La6IrO12 (R-3) / DFT-HSE06 / high-frequency dielectric constant ε∞: 4.61 / refr. index: 2.15 / double refraction: 0.079 / reflectivity below the band gap: 0.133 / electronic dipole polarizability: 39.7 Å³ per formula unit
TaScS4 (#12) / DFT-HSE06 / high-frequency dielectric constant ε∞: 8.99 / refr. index: 3.00 / double refraction: 1.068 / reflectivity below the band gap: 0.250 / electronic dipole polarizability: 22.1 Å³ per formula unit
Ag2BaGeF8 (#10) / DFT-HSE06 / high-frequency dielectric constant ε∞: 2.34 / refr. index: 1.53 / double refraction: 0.025 / reflectivity below the band gap: 0.044 / electronic dipole polarizability: 13.6 Å³ per formula unit
PbBaGeO4 (#19) / DFT-r2SCAN / high-frequency dielectric constant ε∞: 3.88 / ε_ionic: 9.98 / refr. index: 1.97 / double refraction: 0.031 / reflectivity below the band gap: 0.107 / electronic dipole polarizability: 14.3 Å³ per formula unit